With a constant relaxation time in r2SCAN with spin-orbit coupling, we obtain for ordered K₀.₅Li₀.₅HgAs (space group P3̄m1, No. 164) (temperature: 300) an undoped Seebeck coefficient at 300 K of -4 uV/K.